At the DFT (r2SCAN) level, Hf2NbCu in P4/mmm shows an ε2^inter(0.5 eV) of 63, an ε2^inter(0.75 eV) of 52, an ε2^inter(1 eV) of 43, an ε2^inter(1.25 eV) of 33, an ε2^inter(1.5 eV) of 20 and an ε2^inter(2 eV) of 16.
According to DFT (r2SCAN), Ir3 Pu5 in I4/mcm, tetragonal has a bare Drude plasma energy of 1.06 eV, a lowest plasmon energy of 13.57 eV, a negative of the ratio of the real to the imaginary part of the permittivity at 633 nm of 0.01, a solar absorptance αs (opaque) of 40 %, a VLT (10 nm film) of 19 % and a spectral width of the hyperbolic regime of 0.00 eV.
At the band alignment in G0W0 (on r²SCAN's bands) level, the (011) surface of Pb2O(CO3) in P212121 shows a surface ionisation potential of the most stable crystal face from one-shot GW of 7.09 eV and a depth of the G0W0 conduction band minimum below the vacuum level at the most stable surface of 1.98 eV.
At the r²SCAN+rVV10 level, Cs1 Eu1 S2 in R-3m, rhombohedral shows a heat of formation of -1.86 eV/atom.
According to hybrid DFT (HSE06), Na3 O8 Pd1 Y3 in R-3m, rhombohedral has a computed band-gap energy of 3.22 eV.
At the PET-OMAD-S (machine-learned potential) level, Li6 Lu1 Sb4 Y1 in C2/m, monoclinic shows a bulk modulus B of 45 GPa.
According to DFT (PBEsol), O6 Pb1 Sn1 Ti2 in Amm2, orthorhombic (+3.6% biaxial strain in (001), no Poisson relaxation) has a strain energy Es of 29.21 meV per atom and an average in-plane normal stress (+ tensile, − compressive) of 9.064 GPa.
According to DFT (r2SCAN), Ag1 Mg2 Pd2 Sc5 in P4/mbm, tetragonal has a bare Drude plasma energy of 2.82 eV, a minimum principal-axis bare plasma energy ħω_p,min of 2.33 eV, a lowest plasmon energy of 11.61 eV, a negative of the ratio of the real to the imaginary part of the permittivity at 633 nm of 0.27, a solar absorptance αs (opaque) of 41 % and a VLT (10 nm film) of 32 %.
According to r²SCAN+DMFT at 600 K, paramagnetic, Cu3 O4 in P-1, triclinic has a maximum root-mean-square z component of the instantaneous local moment in DMFT of 0.86 μB.
According to DFT (r2SCAN), Sm2Be2GeO7 in P-421m has a shortest Be–O bond length of 1.56 Å, a shortest Ge–O bond length of 1.75 Å and a shortest Sm–O bond length of 2.32 Å.
At the DFT (r2SCAN) level, Cd2 Mg1 S1 Se1 Te1 in Cm, monoclinic (+1% equibiaxial strain in (001)) (remark: without LO-TO splitting) shows a highest optical phonon frequency at Γ of 326 cm-1.
At the DFT (r2SCAN) level, Pd1 Pt2 Si1(1 3 1) surface in Cmcm, orthorhombic shows a work function Φ of 5.17 eV.
At the r²SCAN+U level, O8 Si2 V3 in Pc, monoclinic shows a heat of formation of -2.73 eV/atom.
According to DFT (r2SCAN), O6 Sc1 Ta1 Zr1 in P4_2nm, tetragonal has a cohesive energy including spin-orbit coupling of 7.32 eV/atom.
According to DFT (r2SCAN), Pd2 Pt1 Sn4 in C2/m, monoclinic has an elastic tensor component C44 of 29.0 GPa, an elastic tensor component C55 of 42.3 GPa, an elastic tensor component C66 of 47.5 GPa, an elastic tensor component C15 of -23.1 GPa, an elastic tensor component C25 of 7.9 GPa and an elastic tensor component C35 of 9.3 GPa.
At the DFT (r2SCAN) level, Ag1 Ge1 P3 Si1 in Cm, monoclinic shows a computed band-gap energy of 0.00 eV.
According to r²SCAN+rVV10, Cl6 La1 Pu1 in P-6, hexagonal has a conduction-band effective mass of 14.00 m_e.
According to DFT (r2SCAN), the (Mg(Si) + Mg(Si)) complex in β-silicon nitride (remark: Mg_Si–Mg_Si(-4) may not be converged) has an E_bind (energy released on pairing) for Mg(Si)⁻² + Mg(Si)⁻² -> (Mg(Si)-Mg(Si))⁻⁴ of -2.44 eV.
At the r²SCAN+rVV10, Reuss's bound at 300 K level, Al2 Ge1 Te1 in I-42d, tetragonal shows a r2SCAN+rVV10 bulk modulus (Reuss average) at 300 K of 55.8 GPa.
At the r²SCAN+rVV10 level, K6AtCl5 in C2/m shows a computed band-gap energy of 4.59 eV.
At the DFT (r2SCAN) level, melt-quenched amorphous CoGaP (atomic ratio Co:Ga:P = 72:5:23) (remark: a learned potential made the glass) shows a gravimetric density of 7.961 g/cm³, an average coordination number of 11.795, an average bond distance of 2.487 Å and a formation energy per atom (E_form) of -0.165 eV/atom.
At the DFT (r2SCAN) level, Ca1 Sr1 Te4 Zr1 in P2/m, monoclinic shows a bulk modulus B of 29 GPa.
According to DD-RSH-CAM, the H(i) defect in α-magnesium silver antimonide has a (+1/0) thermodynamic transition level above the valence band edge of 0.15 eV and a (+1/0) thermodynamic transition level below the conduction band edge of 0.00 eV.
At the PBEsol + SOC level, Au1 Sn1 Y1 in P6_3mc, hexagonal shows a temperature coefficient of resistance (TCR) at 300 K of 0.35 % per K, a 77 K resistivity of 9.4 μΩ·cm, an electrical resistivity ρ at 300 K of a 8 nm wire oriented along the most favourable of the three axes of 120 μΩ·cm, an electronic mean free path λ at T = 300 K weighted by contribution to the current of 29 nm, a Drude momentum relaxation time at 300 K of 36 fs and a κe (Wiedemann–Franz, 300 K) of 16 W/(m·K).